First-principles data

formula  symmetry  case  method  softest optical mode frequency at q = 0 (negative if unstable) [cm⁻¹]
KPN₂  Fd-3m  -  rVV10  -253.0
AgAsSe  Pnma  -  DFT (r2SCAN)  13.79
NiCu₅Sn₂  Amm2  -  MACE-MPA-0 (machine-learned potential)  74.20
MgHf₂Zr  P4mm  -  PET-MAD-S 1.6 (machine-learned potential)  88.78
LiNbIrTl  F-43m  -  BEEF-vdW  141.1
CdZn2In2O6  R3m  +1.5% biaxial strain in the (11-20) plane  hybrid DFT (HSE06)  46.39
ordered BeTe₀.₇₅Se₀.₂₅  Amm2  ε_biax = +2% in the (010) plane  HISS  33.60
CsBiTe₂  R-3m  -  DFT (LDA)  49.64
ordered In₀.₂₅Ga₀.₇₅Te₀.₅S₀.₅  P3m1  1.5 GPa  rVV10  24.42
Li2CdSn  F-43m  -  HISS  131.1
BaSrAuAs  F-43m  -  DFT (LDA)  73.79
TaMo7  P4/mmm  -  EAM (force field)  131.3
Pb₃Bi₂S₆  R-3m  -  DFT (LDA)  26.34
BaB2HfO6  R-3  -  DFT (r2SCAN)  75.74
MgAcSiBr  R-3m  -  HSE06+D3(BJ)  39.24
VMn₃Ge₂C₂  P3m1  -  DFT (r2SCAN)  105.4